Within PBEsol, Fe2B2O5 in P-1 (remark: in its own antiferromagnetic order) is found to have a net magnetic moment μ of 0.00 μ_B/atom.

Within r²SCAN, Cu2VO5 in Pnnm is found to have a net magnetic moment μ of 0.00 μ_B/atom.